At the r2SCAN level, the (101̄0) surface plane of Hf₂N₃V (space group P3̄m1) (d_slab = 10.8 Å) (remark: doubtful) shows an electronic DOS in a window of about ±0.2 eV centered on the Fermi energy of 0.431 states/eV per atom.
At the r2SCAN level, GdInPt₂ (space group P6₃/mmc) shows a second-order elastic constant C11 of 195 GPa, a second-order elastic constant C12 of 125 GPa, a second-order elastic constant C13 of 93.1 GPa, a second-order elastic constant C33 of 177 GPa and a second-order elastic constant C44 of 45.8 GPa.